First-principles data

Q: What does DFT (r2SCAN) give for ZnAgSr [C2/m, #12]?
A: The Sr 4d PDOS at EF (states/eV/Sr atom) is 0.77, the Ag 4d PDOS at EF (states/eV/Ag atom) is 0.032 and the Zn 3d PDOS at EF (states/eV/Zn atom) is 0.005.